| Formula | Space group | Theory | Energy per atom referenced to the Amm2 atomic arrangement [meV/atom] |
|---|---|---|---|
| Ni2BC | P21/m | PET-OMat-S (machine-learned potential) | -7.578 |